According to DFT-PBEsol, Sc2InAl3N6 [P-3m1] has an electron effective mass of 0.45 m_e.

At the SOGGA level, C2H7N3S2 [P-1] (pressurized to 3 GPa) (remark: doubtful: the cell may not be fully relaxed) shows an electron effective mass of 1.49 m_e.

At the r²SCAN+rVV10 level, Tl2BaCeCl8 [Pmmm] shows an electron effective mass of 21.00 m_e.

At the r²SCAN+U level, K6Fe2O5 [Cm] shows an electron effective mass of 0.72 m_e.

At the DFT-r2SCAN level, Tm(HCO2)3 [R3m] shows an electron effective mass of 1.30 m_e.

At the DFT-r2SCAN level, AgMg2AlS4 [I-42m] shows an electron effective mass of 0.27 m_e.

According to DFT-HSE06, ordered Cd0.2Mg0.4Zn0.4Se [R3m] has an electron effective mass of 0.15 m_e.

According to r²SCAN+rVV10, RbAg2AsS4 [I222] has an electron effective mass of 0.54 m_e.

According to r²SCAN+rVV10, Bi2OS2 [P4/nmm] has an electron effective mass of 0.25 m_e.

According to DFT-r2SCAN, Ag3P2O7 [Imma] has an electron effective mass of 1.80 m_e.

At the r²SCAN+rVV10 level, LiInI4 [P21/c] shows an electron effective mass of 1.80 m_e.

At the r²SCAN+rVV10 level, C16H17ClO6 [C2] shows an electron effective mass of 9.40 m_e.